Simulation summary

Calculations on Fe diffusing interstitially in HfO2 (space group Pca2_1, #29) (polar orthorhombic, neutral, unpaired electrons: 2) with HSE06 yield a [0 0 1] migration barrier of 1.53 eV. Calculations on Vac_Ga migration in wolframite-type GaTaO4 (space group P2/c, #13) (ion charge: 3, path: the easiest) with HSE06 on a learned potential's paths yield a barrier height for migration of 2.20 eV. Calculations on Cu diffusing interstitially in CdTe (space group F-43m, #216) (zinc-blende, +1 charge state) with r2SCAN yield a three-dimensional migration energy of 0.43 eV. Calculations on F diffusing interstitially in HfSiO4 (zircon-type, +1 charge state) with HSE06 (remark: this method missed its lab check) yield a [1 0 0] migration barrier of 2.19 eV.